SnGeSi10 (P3m1)
functional: GFN1-xTB (tight binding)
bulk modulus: 79 GPa

C4H5O3F3 (C2)
functional: r²SCAN+rVV10 shifted to the HSE06 gap
onset of direct absorption at 1 per μm: 7.05 eV
computed onset above band gap: 0.08 eV
onset of direct absorption at 10 per μm: 8.28 eV
direct absorption at 589 nm: 0.00 per μm
efficiency of an ideal solar cell 0.5 μm thick by direct absorption: 0.0 %